First-principles data

ordered In$_{0.5}$Ga$_{0.5}$O [R-3m, No. 166] was studied in PBEsol (remark: without LO-TO splitting), where its ω$_{max}$(Γ) equals 616 cm^-1.